| Formula | Space group | Functional | Remark | Net magnetic moment [μB per formula unit] |
|---|---|---|---|---|
| trigonal MnCuNaTe₂ | P3m1, #156 | r²SCAN+rVV10 | - | 0.00 |
| Ba2RhNbO6 | Fm-3m | DFT (r2SCAN) | - | 0.00 |
| tetragonal SnAl₅Zr₂ | P4/mmm, #123 | DFT (r2SCAN) | - | 0.00 |
| SiSe | C2/m | r²SCANh | - | 0.00 |
| RbVF3 | Fd-3m | r²SCAN+U | - | 3.0 |
| monoclinic AuPd₃Mg₂ | P2₁/m, #11 | r²SCAN+rVV10 | - | 0.00 |
| cubic InCuPr₂ | Fm3̄m, #225 | DFT (r2SCAN) | 4f moments left out; the magnetic order is undecided | 0.46 |
| Ca14Ac7P6NI28 | P1 | DFT (r2SCAN) | - | 0.00 |
| rhombohedral CdIr₃Ba₂ | R3̄m, #166 | DFT (r2SCAN) | - | 0.00 |
| Lu3PbB | Pm-3m | DFT (r2SCAN) | - | 0.00 |
| tetragonal CoAuLaGe₂ | I4̄m2, #119 | DFT (r2SCAN) | - | 1.70 |
| tetragonal MnCaB₄ | P4/mmm, #123 | DFT (r2SCAN) | - | 0.00 |
| cubic Pt₄CaBa | F4̄3m, #216 | DFT (PBEsol) | - | 0.00 |
| W2Ge | P4/nmm | rev-vdW-DF2 | - | 0.00 |
| monoclinic NbIrO₂Cl₄ | Cm, #8 | r²SCAN+rVV10 | - | 0.00 |
| orthorhombic Be₂Pt₃Ni | Cmcm, #63 | DFT (r2SCAN) | - | 0.00 |
| Mn2Fe3Ni7 | Fmmm | DFT (PBEsol) | another spin order may be lower | 17.49 |
| monoclinic Nb₂Ba₅O₁₀ | C2, #5 | r²SCANh | - | 0.00 |
| tetragonal GaHg₂AgS₄ | I4̄2m, #121 | DFT (r2SCAN) | - | 0.00 |
| TlTaF8 | C2/m | r²SCAN+rVV10 | - | 0.00 |
| monoclinic ZrZn₂GeN₄ | Cc, #9 | DFT (r2SCAN) | - | 0.00 |
| orthorhombic Mo₂AlLiN₄ | Pnnm, #58 | DFT (r2SCAN) | - | 0.00 |
| tetragonal Fe₂YSrO₅ | P4/mmm, #123 | N12 | other calculations of this phase find no net moment | 5.91 |
| cubic VCr₅S₈ | F4̄3m, #216 | DFT (r2SCAN) | - | 19.00 |
| MnCoPtNi | Pmm2 | DFT (PBEsol) | doubtful; another spin order may be lower | 5.30 |
| tetragonal Fe₄TaTi₅ | P4/mmm, #123 | DFT (r2SCAN) | - | 0.00 |
| cubic TiBr₃ | Pm3̄m, #221 | rev-vdW-DF2 | - | 1.0 |
| monoclinic VLiPO₅ | C2/m, #12 | DFT (LDA) | another spin order may be lower | 1.00 |
| olivine-type Mg₂SiS₄ | - | r²SCANh | - | 0.00 |
| tetragonal AlPdNbTi | P4mm, #99 | DFT (r2SCAN) | - | 0.00 |
| monoclinic Al₂PdSr₂ | C2/c, #15 | DFT (r2SCAN) | - | 0.00 |
| rhombohedral FeHgO₃ | R3̄c, #167 | DFT (r2SCAN) | - | 4.0 |